First-principles data

| formula | space group | theory | result |
|---|---|---|---|
| molybdenum sulfide selenide | Cm | r2SCAN | volume of the conventional unit cell (Z = 4) 245.2 Å³ |
| Fe6AlAsN2 | I-42m | PET-OMat-S (machine-learned potential) | unit cell volume 213.2 Å³; number of atoms in the cell 20 |
| rhombohedral LAO | - | revPBE | unit cell volume (hexagonal axes) 341.1 Å³; number of formula units Z 6; volume per atom 11.37 Å³ |
| InNbS2Se2 | Pm | PBE+D3(BJ) | volume of the unit cell 137.6 Å³; number of formula units Z 1 |
| SrPb3V2O8 | Amm2 | PBEsol | volume of the conventional unit cell (Z = 2) 368.8 Å³ |
| rocksalt tin monoselenide | Fm-3m | PET-OMat-S (machine-learned potential) | cell volume V 222.2 Å³; number of formula units Z 4 |
| Co6PtGe | Pmm2 | PBE | unit cell volume (8 atoms) 94.88 Å³; volume per atom 11.86 Å³ |
| WAg5 | R32 | PBEsol | unit cell volume (hexagonal axes) 294.5 Å³; number of atoms in the cell 18; volume per atom 16.36 Å³ |
| CaBe2As2 | P-3m1 | r2SCAN | conventional cell volume (5 atoms) 88.20 Å³ |
| InSbSe3 | R3m | PBE+D3(BJ) | cell volume (hexagonal axes, Z = 3) 385.6 Å³; volume per atom 25.71 Å³ |
| In2AlAs2Sb | P3m1 | SCAN+rVV10 | conventional cell volume 169.0 Å³; number of formula units Z 1 |
| Hg2CdSe2S | Cmc21 | HSE06+D3 | volume of the unit cell 645.6 Å³; number of atoms in the cell 24; volume per atom 26.90 Å³ |
| alpha-germanium monotelluride | R3m | RPBE | cell volume V (hexagonal axes) 186.1 Å³; number of formula units Z 3 |
| La4Ag3Zn | P4/mmm | vdW-DF3-opt2 | conventional cell volume (8 atoms) 213.3 Å³; volume per atom 26.66 Å³ |
| RbTl2ScF6 | P21/c | r2SCAN | volume of the unit cell 386.6 Å³; number of atoms in the cell 20 |
| TlRhSnBr6 | P3 | vdW-DF-cx | unit cell volume 260.0 Å³; number of atoms in the cell 9 |
| AgLiCl2 | R-3m | PET-OMat-S (machine-learned potential) | volume of the unit cell (hexagonal axes) 237.2 Å³; number of atoms in the cell 12; volume per atom 19.76 Å³ |
| PbMoCl6 | C2 | r2SCAN+U+rVV10 | conventional cell volume 443.8 Å³; number of formula units Z 2 |
| Mg7Tl | P-6m2 | LAK | unit-cell volume (8 atoms) 182.3 Å³ |
| GeSiN2O | Cc | MACE-MPA-0 (machine-learned potential) | cell volume (Z = 4) 264.3 Å³ |
| CoAgCu5 | R3m | PBEsol | volume of the conventional unit cell (hexagonal axes, 21 atoms) 253.5 Å³ |
| CsAcCl4 | Fd-3m | HSE06 | unit cell volume (96 atoms) 3346 Å³ |
| MgLi2SnSe4 | I-4 | PBEsol+SOC | unit-cell volume 406.5 Å³; number of formula units Z 2 |
| KRuO3 | Pm-3m | HSE06 | cell volume V 56.90 Å³; number of atoms in the cell 5 |